Simulation summary

DFT (r2SCAN) gives NbCoAl [P-62m] an interband ε2 (3 eV) of 26 and an interband ε2 (5 eV) of 8.5.
r2SCAN+rVV10 predicts that orthorhombic Ca1 Sb2 Sn2 [Cmcm] has an interband ε2 (0.5 eV) of 104, an interband ε2 (0.75 eV) of 80, an interband ε2 (1 eV) of 59, an interband ε2 (1.25 eV) of 49, an interband ε2 (1.5 eV) of 40 and an interband ε2 (2 eV) of 32.